When the (11-20) face of Au<sub>2</sub>InY (P6<sub>3</sub>/mmc, No. 194) (film thickness 9.4 Å) is calculated with HSE06, the theoretical electronic band gap is 0.00 eV.
We ran r2SCAN on LaP<sub>6</sub>Y<sub>5</sub> (C2/m, No. 12) and found that its electric field gradient (EFG) V<sub>zz</sub> at lanthanum nuclei is 0.14 ×10²¹ V/m², its quadrupole asymmetry parameter for lanthanum is 0.66, its magnitude of C<sub>Q</sub>(La) is 0.678 MHz and its highest ν<sub>NQR</sub>(La) is 0.139 MHz.
When Na2Cu2B12O21 (C2/c) is calculated with r2SCAN, the bulk modulus is 34 GPa.
We ran r2SCAN+U on CaCoNiO<sub>9</sub>P<sub>2</sub> (Pm, No. 6) and found that its electron density-of-states effective mass is 3.6 m₀, its conduction-band effective DOS at room temperature is 1.7e+20 cm⁻³, its gap to the next-higher conduction band in the same spin channel is 0.12 eV, its energy of the opposite-spin conduction band minimum above the CBM is 0.07 eV, its hole effective mass m<sub>p</sub>* is 6.1 m₀ and its density of states effective mass of holes is 4.5 m₀.
When CPtSc<sub>3</sub> (Imma, No. 74) is calculated with r2SCAN (remark: metallic, and in good metals electrons carry most of the heat), the B/G is 2.19, the longitudinal sound velocity v<sub>L</sub> is 5.46 km s⁻¹, the shear-wave speed c<sub>s</sub> is 2.90 km s⁻¹, the average acoustic velocity is 3.25 km s⁻¹, the Debye temperature is 373 K and the κ<sub>min</sub> is 0.93 W/mK.
When Co<sub>2</sub>Ge<sub>4</sub>Y<sub>3</sub> (C2/m, No. 12) is calculated with r2SCAN, the electric field gradient (EFG) V<sub>zz</sub> at cobalt nuclei is 4.80 ×10²¹ V/m², the quadrupole asymmetry parameter for cobalt is 0.89, the magnitude of C<sub>Q</sub>(Co) is 48.7 MHz and the highest ν<sub>NQR</sub>(Co) is 9.54 MHz.
When La<sub>3</sub>Rh<sub>9</sub>Si<sub>2</sub>Sn<sub>3</sub> (P-62m, No. 189) is calculated with r2SCAN, the nearest-neighbour Rh–Si distance is 2.42 Å, the minimum Rh–Rh interatomic distance is 2.73 Å, the nearest-neighbour Rh–Sn distance is 2.76 Å and the nearest-neighbour La–Rh distance is 2.95 Å.
We ran r2SCAN on AlCoLa<sub>2</sub>Mg (P4/mmm, No. 123) and found that its d ln M/d ln V is 3.49 and its hydrostatic bulk modulus is 49.9 GPa.
When AlAsSZn (R3m, No. 160) is calculated with r2SCAN, the E<sub>hull</sub> is 3 meV/atom, the cohesive energy is 3.52 eV/atom and the density ρ is 3.89 g/cm^3.
We ran r2SCAN on BaCa<sub>4</sub>Sr<sub>2</sub> (P3m1, No. 156) and found that its Drude plasma frequency is 1.00 eV, its root-mean-square Fermi velocity is 1.71 ×10⁵ m/s, its ρ<sub>0λ</sub> product is 95.1 ×10⁻¹⁶ Ω m², its smallest intraband plasma frequency is 0.52 eV, its largest principal value of ω<sub>p</sub> is 1.17 eV and its figure of merit ρλ along the optimal transport axis is 72.5 ×10⁻¹⁶ Ω m².
When As<sub>2</sub>CoPd<sub>2</sub>Rh (P-4m2, No. 115) is calculated with r2SCAN, the single-crystal elastic constant C11 is 227 GPa, the single-crystal elastic constant C12 is 134 GPa, the single-crystal elastic constant C13 is 129 GPa, the single-crystal elastic constant C33 is 310 GPa, the single-crystal elastic constant C44 is 30.5 GPa and the single-crystal elastic constant C66 is 64.7 GPa.
We ran r2SCAN on chalcopyrite CuGaS<sub>2</sub> (I-42d, No. 122) and found that its average on-site IFC (Cu) is 66 N/m, its average on-site IFC (Ga) is 177 N/m and its average on-site IFC (S) is 168 N/m.
We ran r2SCAN+rVV10 on C<sub>13</sub>H<sub>11</sub>NOS (P2<sub>1</sub>, No. 4) and found that its cell volume per atom is 9.5 Å³/atom.
We ran r2SCAN on Mn<sub>2</sub>Pt<sub>8</sub>Ta (C2/m, No. 12) and found that its N(E<sub>F</sub>) is 0.71 per eV per atom.
When Fe<sub>4</sub>Pb<sub>2</sub>W (Ibam, No. 72) is calculated with r2SCAN, the formation enthalpy is 0.52 eV/atom.
We ran r2SCAN on NiSbZn (F-43m, No. 216) and found that its absorptive part of the interband relative permittivity at 0.5 eV is 25, its absorptive part of the interband relative permittivity at 0.75 eV is 6.6, its absorptive part of the interband relative permittivity at 1 eV is 3.2, its absorptive part of the interband relative permittivity at 1.25 eV is 2.4, its absorptive part of the interband relative permittivity at 1.5 eV is 5.2 and its absorptive part of the interband relative permittivity at 2 eV is 10.
We ran r2SCAN+rVV10 on FeTa2Te6 (C2/m) and found that its net magnetization is 0.20 μB/atom.
We ran r2SCAN on InPS<sub>4</sub> (I-4, No. 82) and found that its E<sub>hull</sub> is 0.0 meV/atom, its cohesive energy is 3.43 eV/atom and its density ρ is 3.04 g/cm^3. When it is measured, the density is 3.177 g/cm³ (tetragonal, calculated from X-ray cell).
We ran HSE06 on a Se interstitial (Se<sub>i</sub>) in ordered Cd<sub>0.2</sub>Zn<sub>0.8</sub>Se (I-4m2, No. 119) and found that its (+1/0) charge transition level above the VBM is 0.25 eV and its (+1/0) charge transition level below the CBM is 1.86 eV.
When Au4SiBi (Cmcm) is calculated with r2SCAN, the absorptive part of the interband relative permittivity at 0.5 eV is 51, the absorptive part of the interband relative permittivity at 0.75 eV is 58, the absorptive part of the interband relative permittivity at 1 eV is 45, the absorptive part of the interband relative permittivity at 1.25 eV is 41, the absorptive part of the interband relative permittivity at 1.5 eV is 34 and the absorptive part of the interband relative permittivity at 2 eV is 25.
When BaLa2PdO5 (P4/mbm) is calculated with r2SCAN, the energy separation between the two highest valence bands is 0.00 eV.
We ran r2SCAN with HSE06 band edges on the K vacancy (V<sub>K</sub>) in H<sub>12</sub>K<sub>2</sub>N<sub>6</sub>Sn (R-3, No. 148) (remark: further charges may be stable) and found that its no-phonon line energy for electron trapping by the defect in charge state 0 is 2.07 eV, its lattice reorganization energy λ (e⁻ capture, initial q = 0) is 1.38 eV, its average phonon energy ⟨ħω⟩ for electron trapping at a defect of charge 0 is 54 meV, its lower limit on the Huang–Rhys factor for electron capture by a center of charge 0 is 25.7 and its classical barrier for nonradiative electron capture in the 0 charge state is 0.09 eV.
When Rh<sub>4</sub>Y<sub>5</sub>Zn (P4/mmm, No. 123) is calculated with r2SCAN, the real part ε<sub>1</sub> of the complex permittivity for 633 nm light is -5.6 and the imaginary part of the relative permittivity at 633 nm is 11.
When AuGaSeTe (Cc, No. 9) is calculated with HISS, the theoretical minimum direct energy gap is 0.891 eV and the hole effective mass (harmonic mean over directions) is 0.208 m₀.